Computed values

[r2SCAN] ferroelectric orthorhombic HfO₂, vacancy–Ti defect pair (V_Hf–Ti_Hf) (remark: Ti_Hf–v_Hf(+2) can rearrange into a lower defect; the host may rearrange around Ti_Hf–v_Hf(+2); the host may rearrange around Ti_Hf–v_Hf(0); Ti_Hf–v_Hf can rearrange into a lower defect): ε(2+/0) − Ev = -0.22 eV
[r²SCAN+rVV10] K5AgBr6 in C2/m: energy above the convex hull = 27 meV/atom, cohesion energy = 3.08 eV/atom, theoretical density = 3.32 g/cm3